Calculated properties

According to r2SCAN, LiY2CuSe4 (P21/c) has a mass per unit volume of 4.86 g/cm3, a decomposition energy (negative if stable) of 34 meV/atom and an E$_{coh}$ per atom of 4.64 eV atom⁻¹.
According to r2SCAN, Li3Pr8CuTa4O24 (P-1) has a mass per unit volume of 7.49 g/cm3 and a decomposition energy (negative if stable) of 28 meV/atom.
At the r²SCAN+rVV10 level, amorphous 59.5Ta$_{2}$O$_{5}$·16.2Nb$_{2}$O$_{5}$·19.8ZrO$_{2}$·4.5La$_{2}$O$_{3}$ (remark: a learned potential made the glass) shows a mass density ρ$_{m}$ of 6.799 g/cm3, an E of 88.724 GPa, a mean cation coordination number of 5.886, a mean bond length of 2.022 Å and a formation energy per atom of -3.090 eV atom⁻¹.
According to r²SCAN+rVV10, amorphous Si83La10Al7 oxynitride with 62% N (remark: a learned potential made the glass) has a dens. of 3.38 g/cm3.
According to r2SCAN, Ba2Pt2Ag (Immm) has a mass per unit volume of 9.74 g/cm3, a decomposition energy (negative if stable) of 30 meV/atom, an E$_{coh}$ per atom of 4.34 eV atom⁻¹ and a DOS at E$_{F}$ of 0.32 per eV per atom.
According to r²SCAN+rVV10, monoclinic CuTiO$_{5}$Se (P2$_{1}$/c) has a mass per unit volume of 4.58 g/cm3 and an E$_{coh}$ per atom of 5.00 eV atom⁻¹.
According to r2SCAN, tetragonal In$_{2}$Ru (P4/mmm) has a mass per unit volume of 8.655 g/cm3, an average nearest-neighbor distance ⟨d$_{NN}$⟩ of 2.744 Å, an a of 4.563 Å, a unit cell dimension c of 3.047 Å and a mean In–neighbor distance (15 nearest neighbors) of 3.478 Å.
At the r²SCAN+rVV10 level, CuPd2F11 (Ibam) (remark: elastically unstable) shows a mass per unit volume of 3.85 g/cm3.
At the r2SCAN level, rhombohedral TcReLaNaO$_{6}$ (R3) shows a mass per unit volume of 7.51 g/cm3 and an E$_{coh}$ per atom of 5.83 eV atom⁻¹.
At the r²SCAN+D4 level, PtGe2Se6 (C2/m) shows a mass per unit volume of 6.56 g/cm3 and a decomposition energy (negative if stable) of 43 meV/atom.
At the r²SCAN+rVV10 level, tetragonal K$_{2}$CaZr(C$_{2}$O$_{4}$)$_{4}$·8H$_{2}$O (I$\bar{4}$) shows a mass per unit volume of 2.12 g/cm3.
At the a learned potential level, a-As$_{52}$Te$_{48}$ shows a ρ$_{mass}$ of 5.310 g/cm3, an atomic density (N) of 31.911 atoms/nm³ and a mean coordination number (MCN) of 2.646.
At the r2SCAN level, α-dipotassium tetrabromozincate shows a mass per unit volume of 3.27 g/cm3, a decomposition energy (negative if stable) of -22 meV/atom and an E$_{coh}$ per atom of 2.83 eV atom⁻¹.
At the r²SCAN+rVV10 level, amorphous 96.9SiO$_{2}$·3.1La$_{2}$O$_{3}$ (remark: a learned potential made the glass; the cells have voids) shows a dens. of 2.41 g/cm3.
According to r2SCAN, orthorhombic scandium sesquiselenide (Sc$_{2}$Se$_{3}$) (Fddd) has a mass per unit volume of 4.47 g/cm3, a decomposition energy (negative if stable) of -100 meV/atom and an E$_{coh}$ per atom of 5.10 eV atom⁻¹. When it is measured, the density is 4.55 g/cm³ (Sc2S3 type, orthorhombic, 298 K) and the cohesive energy is 4.91 eV per atom (heats of formation).
At the r2SCAN level, tetragonal Cu$_{2}$PtNi$_{5}$Co$_{4}$ (I4/mmm) shows a mass per unit volume of 10.54 g/cm3, an average nearest-neighbor distance ⟨d$_{NN}$⟩ of 2.463 Å, an a of 3.548 Å, a unit cell dimension c of 21.31 Å, a mean Pt–neighbor distance (12 nearest neighbors) of 2.561 Å and a mean Ni–neighbor distance (12 nearest neighbors) of 2.500 Å.
According to r2SCAN, tetragonal PtZnMgO$_{4}$ (P4$_{1}$22) has a mass per unit volume of 7.54 g/cm3, a decomposition energy (negative if stable) of -34 meV/atom and an E$_{coh}$ per atom of 4.54 eV atom⁻¹.
According to r2SCAN, hexagonal Fe$_{5}$ZrSi$_{3}$ (P6$_{3}$/m) has a mass per unit volume of 6.44 g/cm3, a decomposition energy (negative if stable) of 69 meV/atom, an E$_{coh}$ per atom of 5.12 eV atom⁻¹ and a DOS at E$_{F}$ of 0.53 per eV per atom.
At the r2SCAN level, triclinic SnAg$_{2}$SrO$_{4}$ (P$\bar{1}$) shows a mass per unit volume of 6.98 g/cm3, a decomposition energy (negative if stable) of 34 meV/atom, an E$_{coh}$ per atom of 4.34 eV atom⁻¹ and a DOS at E$_{F}$ of 0.05 per eV per atom.
According to r2SCAN, rhombohedral ordered Ba$_{0.5}$Ca$_{1.5}$Pd$_{3}$Cu (R3m) has a mass per unit volume of 7.469 g/cm3, an average nearest-neighbor distance ⟨d$_{NN}$⟩ of 2.770 Å, an a of 5.582 Å, a unit cell dimension c of 25.29 Å and a ⟨d⟩ from the Pd site to its 12 NNs of 2.957 Å.
According to r²SCAN+rVV10, tetragonal magnesium selenide (MgSe) (I4/m) (remark: elastically unstable) has a mass per unit volume of 2.81 g/cm3. When MgSe (cubic) is measured, the density is 4.2 g/cm³.
At the r²SCAN+U+rVV10 level, α-tungstia (P4/nmm) shows a mass per unit volume of 6.96 g/cm3 and a decomposition energy (negative if stable) of 18 meV/atom. In the lab, WO3 (P21/c) shows a density of 7.16 g/cm³.
According to revTPSS, cubic YGe$_{64}$ (P$\bar{4}$3m) has a mass per unit volume of 5.00 g/cm3 and a DOS at E$_{F}$ of 0.24 per eV per atom.
At the r2SCAN level, rhombohedral tantalum monosulfide (TaS) (R$\bar{3}$m) shows a mass per unit volume of 8.95 g/cm3, an E$_{coh}$ per atom of 6.34 eV atom⁻¹ and a DOS at E$_{F}$ of 0.248 per eV per atom. Measurements on TaS (phase not stated) find a density of 9.2 g/cm³.